Simulation summary

YZrBSe (P6₃mc) by PBE => unit cell volume 156.6 Å³, number of formula units Z 2
B2 CuSc by PBEsol => volume of the conventional unit cell 33.07 Å³, number of atoms in the cell 2
ErYGaCd (F-43m) by PET-OMat-S (machine-learned potential) => cell volume V (Z = 4) 386.4 Å³
Rb₂CrMnF₁₀ (Pmc2₁) by PBE+U => cell volume (Z = 2) 470.4 Å³
NbV₂S₆ (R-3) by r2SCAN+rVV10 (remark: doubtful) => unit cell volume (hexagonal axes, 27 atoms) 499.9 Å³
Cs₂Ba₂AsSb (P4mm) by PBEsol => volume of the conventional unit cell 280.5 Å³, number of formula units Z 1
Na₆ZnTe₄ (P6₃mc) by r2SCAN+rVV10 => cell volume V 647.2 Å³, number of formula units Z 2
LuYO3 (P63cm) by r2SCAN => unit cell volume (Z = 6) 432.6 Å³, volume per atom 14.42 Å³
ordered Mg₀.₈₇₅Zn₀.₁₂₅O (Cmmm) by PET-OMAD-S (machine-learned potential) => conventional cell volume 301.6 Å³, number of atoms in the cell 32, volume per atom 9.426 Å³
Ba₂Sc₂O₅ (Ima2) by r2SCAN => unit cell volume (Z = 4) 587.2 Å³
HoAu4 (P21/m) by PBE => conventional cell volume 195.1 Å³, number of atoms in the cell 10
Ga8P4As3Sb (P3m1) by GFN1-xTB (tight binding) => unit cell volume 380.4 Å³, number of formula units Z 1
FeNb2O6 (P42/mnm) by r2SCAN => cell volume 207.1 Å³, number of formula units Z 2
SrLa₂SnO₆ (R32) by PBE => unit cell volume (hexagonal axes, 30 atoms) 546.2 Å³
Sr₃Pd₂Ag₇ (R-3m) by r2SCAN => unit cell volume (hexagonal axes, Z = 3) 788.4 Å³
BaGeO2 (Pbcm) by r2SCAN => unit cell volume 300.0 Å³, number of atoms in the cell 16
ZnCoCr₃AlSe₈ (R3m) by PBEsol (remark: not the ground state) => conventional cell volume (hexagonal axes) 836.6 Å³, number of formula units Z 3, volume per atom 19.92 Å³
Ti₆Ni₁₇Ge₄Si₃ (I4mm) by r2SCAN => unit cell volume (Z = 2) 718.2 Å³
BClBrI (P21/m) by LDA => volume of the conventional unit cell 229.8 Å³, number of atoms in the cell 8
La₃Pt₄Si₄ (Immm) by r2SCAN => cell volume V (22 atoms) 449.5 Å³, volume per atom 20.43 Å³
SnBi₂ (R-3m) by r2SCAN => volume of the conventional unit cell (hexagonal axes) 683.5 Å³, number of formula units Z 6
Au2Ag2SnSb (Pmm2) by MACE-MPA-0 (machine-learned potential) => unit cell volume (12 atoms) 283.7 Å³
Li₂TiWO₆ (P4/m) by PET-MAD-S 1.6 (machine-learned potential) => cell volume V (10 atoms) 105.8 Å³
La₃BiO₂S₄ (P4/nmm) by r2SCANh => volume of the conventional unit cell (Z = 2) 472.6 Å³
Ca₃ZnAg₂ (P4/mmm) by TM => conventional cell volume (6 atoms) 145.9 Å³, volume per atom 24.32 Å³
β-Na2S2 (P63/mmc) by PBEsol => unit cell volume (8 atoms) 173.3 Å³
RbAuGa2Br8 (P-3) by r2SCAN+rVV10 => unit cell volume (12 atoms) 371.4 Å³, volume per atom 30.95 Å³
In₁₂GeBi₃ (P4/mmm) by r2SCAN => cell volume V 435.7 Å³, number of atoms in the cell 16, volume per atom 27.23 Å³
Ni₂PtAl₃ (P-3m1) by r2SCAN => unit-cell volume (6 atoms) 76.14 Å³
Ti2P4Te (P-6m2) by PBEsol => unit cell volume 167.1 Å³, number of atoms in the cell 7, volume per atom 23.87 Å³
SrMg₂Au₂Pb₂ (R-3m) by r2SCAN => conventional cell volume (hexagonal axes, Z = 3) 520.5 Å³
PbB2F8 (P-3m1) by r2SCAN+rVV10 => cell volume 137.8 Å³, number of formula units Z 1